Computed values

AgAl3As2Te2 in P-4m2, tetragonal was studied in ensemble Monte Carlo (on r²SCAN's valleys corrected by HSE06), where its electron velocity roll-off from the peak field E_p to 2E_p equals 17 %, its maximum electron drift velocity equals 1.26 10⁷ cm/s, its field strength at which the electron drift velocity rises to 90% of its maximum equals 44 kV/cm, its μ_e along the field (Monte Carlo) equals 430 cm²/Vs, its average energy per electron in an electric field of 100 kV/cm equals 0.271 eV and its mean electron velocity over the first 50 nm of travel (E = 100 kV/cm) equals 1.61 10⁷ cm/s.